NaCu2TaSe4 (P-42m); r²SCAN+rVV10 shifted to the HSE06 gap; n⊥c (λ = 589 nm) 2.57; refractive index n in the crystallographic c direction at λ = 589 nm 2.29
Ti5MoC6 (C2/m); r2SCAN meta-GGA; unscreened free-carrier plasma energy ħω_p 4.47 eV; lowest principal unscreened plasma frequency 4.07 eV; lowest-energy plasmon 12.40 eV; absorptance averaged over the solar spectrum in the opaque limit 50 %; T_lum (film thickness 10 nm) 25 %; width of the hyperbolic region 0.00 eV